Calculated properties

crystal	space group	functional	result
CNb₂O₂Ta	Cm	SevenNet-l3i5 (machine-learned potential)	cell volume (12 atoms) 132.2 Å³
ordered NiGe₀.₅Si₀.₅	Pmn2₁	PET-OMat-S (machine-learned potential)	volume of the conventional unit cell (8 atoms) 102.9 Å³
Ba₂O₈Pt₃	R3̄m	DFT-r2SCAN	cell volume V (hexagonal axes, 39 atoms) 607.6 Å³; volume per atom 15.58 Å³
chalcopyrite AgGaS2	I-42d	DFT-PBEsol	unit cell volume (16 atoms) 339.6 Å³